formula	symmetry	theory	constant-volume specific heat capacity at 298 K [J g⁻¹ K⁻¹]
Sr4Cu2O7	P2_1/c, #14	r²SCAN	0.459
Ba4GeP4	P-43n, #218	r²SCAN+rVV10	0.285
CsErZnTe3	Cmcm, #63	r²SCAN+rVV10	0.196
Li2(N2H4)(BH4)2	P2_12_12_1, #19	r²SCAN+rVV10	2.45
YScS3	Pnma, #62	r²SCAN	0.492
Ca4Se3S	P4/mmm	r²SCAN+rVV10	0.439
ZnBeSe2	I-42d, #122	r²SCAN	0.376
FrSbBrF3	P-1, #2	r²SCAN	0.283
K2CdCr2O8·2H2O	P-1, #2	r²SCAN	0.677
YOF	Pnma	r²SCAN	0.498
BaAu2SnSeS3	P1, #1	r²SCAN+rVV10	0.227
cubic GaP	-	r²SCAN	0.430